First-principles data

WC gives Co1 Fe1 Si1 (P63/mmc) a total magnetic moment per atom of 0.80 μB per atom. r²SCAN gives Pt5 S6 Tl2 (P21/c) a hull distance of 0.0 meV atom⁻¹, an atomization energy per atom of 4.41 eV per atom, a crystallographic density Dx of 9.58 g/cm³ and a formation enthalpy with spin-orbit coupling of -0.504 eV per atom. HSE predicts that O8 Ti1 Zn4 Zr1 (C2/m) has a theoretical VBM–CBM gap of 3.54 eV. r2SCAN+rVV10 shifted to the HSE06 gap gives K2 Pa1 Se6 Y2 (C2/m) a theoretical excess of the optical onset over the energy gap of 0.04 eV, an absorption threshold for vertical transitions at α = 10 μm⁻¹ of 4.35 eV, an α_dir(589 nm) of 0.00 per μm and a theoretical maximum power conversion efficiency of a 0.5 μm thick solar cell from direct absorption of 14.4 %. GLLB-SC predicts that zircon-type HfSiO4 ([001] axis strained by +1%, remaining dimensions unchanged) (remark: doubtful: the result may have an error that comes from the set-up or the analysis) has a me* of 2.01 m_0. r²SCAN predicts that Ag1 Au4 Ca2 Si3 (P-4m2) has a CIELAB lightness L* of 79, a CIE 1976 a* coordinate of -1, a colour coordinate b* of 2 and a C* (CIELAB color) of 2. r2SCAN+rVV10 gives KZnRuCl6 (P312) a hull distance of 31 meV atom⁻¹, an atomization energy per atom of 3.25 eV per atom and a crystallographic density Dx of 3.02 g/cm³. r2SCAN+rVV10 gives the (1-10) facet of C10H8N14Zn (P-1) (top layer N, then half a layer of H, N (out of CN), CH (out of ZnC2H2N3), N, 2 C (out of C2N), N, N (out of C2N), C, H, ZnCHN3 (out of ZnC2H2N3), H, N, C (out of CN), half a layer of H, HN4, C, C and CH) an occupied surface-state level above the bulk VBM of 0.21 eV and an average surface stress (fxx + fyy)/2 (positive in tension) of 0.0 N/m. r²SCAN predicts that Al5 Ir3 La2 (Ibam) has a resistivity–mean free path product along the worst axis of 32.3 ×10⁻¹⁶ Ω m². GW (G₀W₀@HSE06) gives C12H14N4O6Hg (P-1) a theoretical smallest valence-to-conduction band gap at the same k-point of 5.280 eV. GGA-PBEsol predicts that Al2 Mg6 Sr1 (P4/mmm) has an elastic constant C33 of 49.11 GPa, an elastic constant C44 of 30.71 GPa, a νH of 0.270, a longitudinal wave speed cL in a polycrystal of 5.539 km/s, a transverse wave speed cT in a polycrystalline solid of 3.108 km/s and a Debye temperature from elastic wave velocities of 357.0 K. r²SCAN predicts that Al2 Ga1 Ge2 Rh1 Sc3 (Amm2) has a plasma frequency ωp of 2.7 eV, a r.m.s. band velocity at the Fermi level of 0.41 ×10⁶ m/s, a total DOS at the Fermi level (both spins) of 0.29 per eV per atom, an electron–phonon coupling constant λ of 0.29, a transport electron-phonon coupling constant of 0.31 and a λtr-weighted median phonon energy of 23 meV. rev-vdW-DF2 gives Cl1 H3 Li1 N1 (P21) a me* of 0.52 m_0. r²SCAN predicts that CaNiCu (Cm) has a formation energy from the elements of -0.05 eV per atom. r²SCAN gives the (103) facet of B2 Pd13 (P-1) a WF of 5.07 eV. r²SCAN gives the 193Ir Mössbauer spectrum of La8Ru3Ir2 (C2/m) an isomer shift at Ir nuclei with respect to a metallic Ir absorber of 3.13 mm/s. HLE16 predicts that Ag1 Au2 Na1 Se2 (C2/m) has a theoretical VBM–CBM gap of 2.47 eV. r2SCAN+rVV10 gives Fr2 I6 K1 Tb1 (Fm-3m) a me* of 1.30 m_0. HSE predicts that Cr3NbV2N6 (P3m1) (remark: doubtful) has a total magnetic moment per atom of 0.42 μB per atom. vdW-DF-cx gives Co1 Cu2 Ge1 Se4 (I-42m) a maximum site-projected spin moment of 1.993 Bohr magnetons. PBEsol+SOC predicts that Na2 P2 Th1 (P-3m1) has a cell volume per atom of 24.0 Å³ per atom. r²SCAN predicts that C3 Ti1 V1 W1 (P3m1) (+1% biaxial strain in (10-10), no Poisson relaxation) has a softest optical mode frequency at q = 0 (negative if unstable) of 92.64 cm⁻¹. r2SCAN with HSE06 band edges gives Ta_Si in sinoite (Si2ON2) (Δμ at the growth limit of lowest defect ΔHf) a defect formation energy at mid-gap of 2.60 eV. a dielectric-dependent hybrid with spin–orbit coupling predicts that Sr0.5Pb0.5SnO3/Sr0.5Ca0.5Hf0.25Ti0.75O3, strained to NdScO3 (001) (remark: this method failed a lab check: barrier for electrons) has a conduction band discontinuity ΔEc (positive if higher in Sr0.5Ca0.5Hf0.25Ti0.75O3) of -0.024 eV.